Q: What does r²SCAN give for NbRhO4 (I4_1md) (T = 300 K)?
A: The κL is 11 W/(m·K), the κL (isotopically pure) is 11 W/(m·K), the lattice thermal conductivity at a grain size of 100 nm is 7.0 W/(m·K), the lattice component of thermal diffusivity is 4.2 mm²/s, the volumetric specific heat at constant volume is 2.72 MJ/(m³ K) and the heat-capacity-weighted anharmonic linewidth (% of frequency) is 1.7.

Task: estimate the r2SCAN+U+rVV10 result for Co3MnO8 (R-3m) (at 300 K).
Answer: κL 120 W/(m·K), κL (isotopically pure) 120 W/(m·K), lattice thermal conductivity at a grain size of 100 nm 50 W/(m·K), lattice component of thermal diffusivity 43 mm²/s, volumetric specific heat at constant volume 2.79 MJ/(m³ K) and heat-capacity-weighted anharmonic linewidth (% of frequency) 0.30

Task: estimate the r²SCAN result for AlCaSr2O4F (Fmmm) (T = 300 K).
Answer: κL 2.4 W/(m·K), κL (isotopically pure) 2.4 W/(m·K), lattice thermal conductivity at a grain size of 100 nm 2.1 W/(m·K), lattice component of thermal diffusivity 0.94 mm²/s, volumetric specific heat at constant volume 2.50 MJ/(m³ K) and heat-capacity-weighted anharmonic linewidth (% of frequency) 4.0

Task: estimate the r²SCAN result for YLF (lithium yttrium fluoride) (T = 600 K).
Answer: κph ∥ a 2.7 W/(m·K), lattice thermal conductivity along the b axis 2.7 W/(m·K) and κ_lat (c axis) 3.4 W/(m·K)

Task: estimate the r2SCAN+rVV10 result for BiLaS3 (P2_1/m) (T = 600 K).
Answer: κL 1.1 W/(m·K), κL (isotopically pure) 1.1 W/(m·K), lattice thermal conductivity at a grain size of 100 nm 0.95 W/(m·K), lattice component of thermal diffusivity 0.70 mm²/s, volumetric specific heat at constant volume 1.57 MJ/(m³ K) and heat-capacity-weighted anharmonic linewidth (% of frequency) 7.8

Task: estimate the r2SCAN+rVV10 result for Hg2WO4 (C2/c) (at 300 K).
Answer: κL 2.3 W/(m·K), κL (isotopically pure) 2.3 W/(m·K), lattice thermal conductivity at a grain size of 100 nm 1.7 W/(m·K), lattice component of thermal diffusivity 1.1 mm²/s, volumetric specific heat at constant volume 2.09 MJ/(m³ K) and heat-capacity-weighted anharmonic linewidth (% of frequency) 2.7

Task: estimate the r²SCAN result for SrMo2O12As2 (P2_1/c) (T = 300 K).
Answer: κph ∥ a 2.1 W/(m·K), lattice thermal conductivity along the b axis 1.1 W/(m·K) and κ_lat (c axis) 1.4 W/(m·K)

Q: What does r2SCAN+rVV10 give for Bi2Se2S (R-3m) (T = 300 K)?
A: The κph ∥ a is 3.1 W/(m·K), the lattice thermal conductivity along the b axis is 3.1 W/(m·K) and the κ_lat (c axis) is 0.94 W/(m·K).

Q: What does r2SCAN+U give for VAlSbO6 (P4_2nm) (T = 600 K)?
A: The κL is 9.0 W/(m·K), the κL (isotopically pure) is 9.1 W/(m·K), the lattice thermal conductivity at a grain size of 100 nm is 6.3 W/(m·K), the lattice component of thermal diffusivity is 2.4 mm²/s, the volumetric specific heat at constant volume is 3.71 MJ/(m³ K) and the heat-capacity-weighted anharmonic linewidth (% of frequency) is 2.3.

Task: estimate the r²SCAN result for SrAgSe2O6 (C2/c) (T = 300 K).
Answer: κL 2.2 W/(m·K), κL (isotopically pure) 2.2 W/(m·K), lattice thermal conductivity at a grain size of 100 nm 1.8 W/(m·K), lattice component of thermal diffusivity 1.1 mm²/s, volumetric specific heat at constant volume 2.00 MJ/(m³ K) and heat-capacity-weighted anharmonic linewidth (% of frequency) 3.1

Q: What does r²SCAN give for CuSr2O2F2 (I4/mmm) (T = 300 K)?
A: The κph ∥ a is 8.5 W/(m·K), the lattice thermal conductivity along the b axis is 8.5 W/(m·K) and the κ_lat (c axis) is 4.9 W/(m·K).

Task: estimate the r2SCAN+U result for cobalt(II) tellurite (CoTeO3) (Pnma) (T = 300 K).
Answer: κL 3.4 W/(m·K), κL (isotopically pure) 3.4 W/(m·K), lattice thermal conductivity at a grain size of 100 nm 2.7 W/(m·K), lattice component of thermal diffusivity 1.2 mm²/s, volumetric specific heat at constant volume 2.74 MJ/(m³ K) and heat-capacity-weighted anharmonic linewidth (% of frequency) 2.9

Task: estimate the r²SCAN result for MgBaO2 (P3_121) (T = 600 K).
Answer: κph ∥ a 2.3 W/(m·K), lattice thermal conductivity along the b axis 2.3 W/(m·K) and κ_lat (c axis) 2.4 W/(m·K)

Q: What does r²SCAN give for GeNb2O6 (Cc) (T = 600 K)?
A: The κL is 2.6 W/(m·K), the κL (isotopically pure) is 2.6 W/(m·K), the lattice thermal conductivity at a grain size of 100 nm is 2.2 W/(m·K), the lattice component of thermal diffusivity is 0.85 mm²/s, the volumetric specific heat at constant volume is 3.01 MJ/(m³ K) and the heat-capacity-weighted anharmonic linewidth (% of frequency) is 5.8.

Task: estimate the r2SCAN+rVV10 result for AlBiO3 (R-3) (T = 600 K).
Answer: κL 6.1 W/(m·K), κL (isotopically pure) 6.1 W/(m·K), lattice thermal conductivity at a grain size of 100 nm 4.1 W/(m·K), lattice component of thermal diffusivity 2.3 mm²/s, volumetric specific heat at constant volume 2.69 MJ/(m³ K) and heat-capacity-weighted anharmonic linewidth (% of frequency) 2.9

Task: estimate the r2SCAN+U result for V3CrZn2O8 (R-3) (T = 300 K).
Answer: κph ∥ a 24 W/(m·K), lattice thermal conductivity along the b axis 24 W/(m·K) and κ_lat (c axis) 25 W/(m·K)